Simulation summary

At the DFT-LDA level, GeRhF<sub>6</sub> [R-3] (remark: another spin order may be lower) shows a magnetic moment of 1.02 μB per formula unit.